Calculations on CsSnBi (P-6m2) with r2SCAN+rVV10 yield a total magnetic moment of 0.00 μB/formula unit.

Calculations on CaCdCr4Te8 (F-43m) with r2SCAN yield a total magnetic moment of 12.00 μB/formula unit.

Calculations on SrCuSF (P4/nmm) with r2SCAN+rVV10 yield a total magnetic moment of 0.00 μB/formula unit.

With r2SCAN, we obtain for Fe8Ga (I4/mmm) a total magnetic moment of 20.89 μB/formula unit.

Calculations on pakhomovskyite (Co3(PO4)2·8H2O) with r2SCAN+U+rVV10 yield a total magnetic moment of 3.00 μB/formula unit.

With r2SCAN, we obtain for La2LuYSb2 (P-4m2) (remark: the magnetic order is undecided) a total magnetic moment of 0.4 μB/formula unit.

Calculations on TlV2(P2O7)2 (P-1) with r2SCAN+U yield a total magnetic moment of 3.00 μB/formula unit.

With r2SCAN, we obtain for TiVRe2 (Fm-3m) a total magnetic moment of 0.00 μB/formula unit.

Calculations on Hg2Te3O8 (C2/c) with HSE06 yield a total magnetic moment of 0.00 μB/formula unit.

Calculations on MgScTa2N5 (Cm) with r2SCAN+rVV10 yield a total magnetic moment of 0.00 μB/formula unit.

Calculations on NaPrRuH6 (P4_2/mmc) with GAM (remark: another spin order may be lower) yield a total magnetic moment of 2.00 μB/formula unit.

With rev-vdW-DF2, we obtain for linnaeite (Co3S4) a total magnetic moment of 0.00 μB/formula unit.

Calculations on BaCd18Zn17Se36 (I-42m) with HSEsol yield a total magnetic moment of 0.00 μB/formula unit.

With PBE+U, we obtain for AuCu3V4O12 (R-3) (remark: another spin order may be lower) a total magnetic moment of 0.52 μB/formula unit.

With r2SCAN, we obtain for Co4MnAlGa2 (P4/mmm) (remark: other calculations of this phase find no net moment) a total magnetic moment of 5.27 μB/formula unit.

With PBEsol, we obtain for CaIrPtO6 (P312) (remark: another spin order may be lower) a total magnetic moment of 2.90 μB/formula unit.

With r2SCAN, we obtain for Gd4Mo4O11 (Pbam) (remark: the magnetic order is undecided) a total magnetic moment of 0.00 μB/formula unit.

Calculations on Rb3SiTe3 (C2/m) with r2SCAN yield a total magnetic moment of 0.00 μB/formula unit.

Calculations on Zr3Mn2Ga (P4/mmm) with r2SCAN yield a total magnetic moment of 0.00 μB/formula unit.

Calculations on CsLi3Cd2S4 (I-4m2) with HSE06 yield a total magnetic moment of 0.00 μB/formula unit.

With AM05, we obtain for NiCN2 (R-3m) a total magnetic moment of 0.00 μB/formula unit.

Calculations on MnCo2Pt (P4/mmm) with PBEsol yield a total magnetic moment of 2.74 μB/formula unit.

With PBEsol, we obtain for TlCuThTe3 (Cmcm) a total magnetic moment of 0.00 μB/formula unit.

Calculations on Sr2Mn(BO3)2 (R-3m) with r2SCAN+U yield a total magnetic moment of 0.00 μB/formula unit.